First-principles data

With r²SCAN with HSE06 band edges, we obtain for the TiSb$_2$–6H-SiC(0001) interface (remark: this method failed its lab check) an n-SBH of 0.83 eV and a p-SBH of 2.08 eV.

With r²SCAN+U+rVV10, we obtain for triclinic Mo(SO$_4$)$_2$ (P$\bar{1}$, #2) a hole effective mass at 2 degrees from the crystallographic a direction of 0.96 m₀ and a hole effective mass at 11° from the c axis of 4.7 m₀.